Mo3Fe in Pm-3n, #223, on the lattice of V3Fe
functional: HISS
largest on-site spin moment: 2.736 μB
isotropic Poisson ratio (VRH): 0.352
vL (polycrystal): 8.194 km/s
speed of sound (shear waves, polycrystal): 3.912 km/s
Debye temperature ΘD from the average sound velocity: 575.0 K